First-principles data

formula  symmetry  method  result
CsMg₄P₃  P4/mmm  LDA  volume of the conventional unit cell 189.1 Å³; number of formula units Z 1
Rb₂CdO₂  C2/c  r2SCAN  volume of the conventional unit cell 429.4 Å³; number of atoms in the cell 20